{"compound": "Ga2O3", "space_group": "Cmc21", "method": "DFT-r2SCAN", "hydrostatic piezoelectric coefficient dh [pC/N]": 0.2, "minimum principal piezoelectric strain coefficient for a field along the polar axis [pC/N]": -2.3, "max. piezoelectric shear coefficient d_shear [pC/N]": 23.7, "k²_max (thickness-shear mode) [%]": 15.7}